| compound | symmetry | theory | result |
|---|---|---|---|
| YNi2Sb | P63/mmc | DFT-r2SCAN | unit cell volume 139.9 Å³; number of formula units Z 2 |
| Ba | Im-3m | PET-OMAD-S (machine-learned potential) | cell volume V 116.3 Å³; number of atoms in the cell 2 |
| PbCuAsO4 | P2/c | r²SCAN+U+rVV10 | unit-cell volume 223.0 Å³; number of atoms in the cell 14 |
| ordered In0.75Al0.25P | Pm | r²SCAN+SOC | cell volume V (8 atoms) 194.5 Å³ |
| FeCoNi2 | R3m | DFT-PBEsol | unit cell volume (hexagonal axes) 258.3 Å³; number of formula units Z 6; volume per atom 10.76 Å³ |
| ordered In0.4Ga0.6Sb0.2As0.8 | R3m | DFT-PBEsol | conventional cell volume (hexagonal axes, 30 atoms) 782.8 Å³ |
| HfSi2N4 | Pm | GFN1-xTB (tight binding) | cell volume 180.6 Å³; number of formula units Z 2; volume per atom 12.90 Å³ |
| Y4Sn2C | I4/mmm | DFT-r2SCAN | unit cell volume 365.8 Å³; number of formula units Z 2; volume per atom 26.13 Å³ |
| Cd7S2SeTe4 | R3m | DFT-r2SCAN | conventional cell volume (hexagonal axes, Z = 3) 1056 Å³; volume per atom 25.15 Å³ |
| Sc4COCl4 | P2/m | PBE+D3(BJ) | unit cell volume 173.0 Å³; number of atoms in the cell 10 |
| In6P2As3Sb | P3m1 | PET-MAD-S 1.6 (machine-learned potential) | cell volume 341.7 Å³; number of formula units Z 1 |
| Nb3MoAl2C2 | P3m1 | PET-OMat-S (machine-learned potential) | cell volume V (8 atoms) 115.8 Å³; volume per atom 14.48 Å³ |
| CSe2 | Cmce | r²SCAN+rVV10 | unit cell volume (Z = 4) 339.1 Å³ |
| HgAl2 | Fm-3m | SOGGA | volume of the conventional unit cell (12 atoms) 239.9 Å³; volume per atom 19.99 Å³ |
| rhombohedral Ba2BiSbO6 | - | MACE-MPA-0 (machine-learned potential) | unit cell volume (hexagonal axes) 489.5 Å³; number of formula units Z 3 |
| hexagonal CdSe | - | Stillinger-Weber (force field) | unit cell volume 110.7 Å³; number of formula units Z 2 |